HSE06 run on intermetallic PtAg2Cu [Cmmm, orthorhombic] finished: cell volume = 125.2 Å³, number of atoms in the cell = 8, volume per atom = 15.65 Å³
r2SCAN+D3(BJ) run on SbAsTe3 [C2/m] finished: volume of the unit cell (Z = 4) = 626.3 Å³
PBEsol run on GaAl3In2Sb2As4 [C2, monoclinic] finished: cell volume V = 635.6 Å³, number of atoms in the cell = 24
r2SCAN run on intermetallic Ti3Fe4Sn [P4/mmm, tetragonal] finished: unit cell volume = 105.5 Å³, number of formula units Z = 1
r2SCAN run on intermetallic VCoNi2 [Ama2, orthorhombic] finished: cell volume V = 174.1 Å³, number of atoms in the cell = 16, volume per atom = 10.88 Å³
r2SCAN run on intermetallic LaYRh2 [Amm2, orthorhombic] finished: unit cell volume (8 atoms) = 178.2 Å³, volume per atom = 22.28 Å³
r2SCAN+SOC run on intermetallic WTa3 [Cmmm, orthorhombic] finished: unit cell volume (8 atoms) = 139.3 Å³
rVV10 run on Sn3VS3Se5 [Pm, monoclinic] finished: unit-cell volume = 299.7 Å³, number of formula units Z = 1
PBEsol run on Rb2PdF3Cl [Amm2] finished: cell volume V (14 atoms) = 311.5 Å³
r2SCAN+U run on Pu2BrF4 [R-3m, rhombohedral] finished: conventional cell volume (hexagonal axes, Z = 3) = 365.2 Å³
r2SCAN run on intermetallic Sc2Rh3In [P4/mmm, tetragonal] finished: volume of the unit cell (Z = 1) = 98.82 Å³
r2SCAN run on NiAs-type MgTe finished: conventional cell volume = 105.3 Å³, number of formula units Z = 2
HSE06 run on alpha-U finished: unit cell volume (4 atoms) = 76.85 Å³
PBEsol run on intermetallic Co3Cu2Pd2Ni [P-4m2, tetragonal] finished: cell volume (8 atoms) = 94.39 Å³
PBE run on V12CdHgGe2 (vanadium cadmium mercury germanide) [Fm-3, cubic] finished: volume of the conventional unit cell (64 atoms) = 918.6 Å³
r2SCAN run on Zr2PdN (zirconium palladium nitride) [R3m, rhombohedral] finished: cell volume (hexagonal axes) = 188.1 Å³, number of formula units Z = 3
HSE06 run on In2Cs2SiSe6 [I4/mcm, tetragonal] finished: conventional cell volume (Z = 4) = 1603 Å³, volume per atom = 36.43 Å³
PBE run on Ni3Si3Se2S [Pmn21, orthorhombic] finished: unit cell volume = 280.1 Å³, number of formula units Z = 2, volume per atom = 15.56 Å³
PBEsol run on Mg3Cd2S2Te3 [Cm] finished: volume of the unit cell (20 atoms) = 582.6 Å³
r2SCAN+SOC run on MoTaCN [R3m, rhombohedral] finished: cell volume V (hexagonal axes, Z = 3) = 129.8 Å³
PET-MAD-S 1.6 (machine-learned potential) run on A-type La2O3 finished: conventional cell volume (5 atoms) = 81.47 Å³, volume per atom = 16.29 Å³
PBEsol run on MgHfZr3N5 (magnesium hafnium zirconium nitride) [Cm, monoclinic] finished: conventional cell volume = 228.7 Å³, number of formula units Z = 2, volume per atom = 11.44 Å³
PBEsol run on intermetallic PdAg2CuSn2 [Immm, orthorhombic] finished: unit cell volume = 217.9 Å³, number of atoms in the cell = 12
PBEsol run on intermetallic CoPd3Ni3 [R3m, rhombohedral] finished: unit cell volume (hexagonal axes) = 260.4 Å³, number of atoms in the cell = 21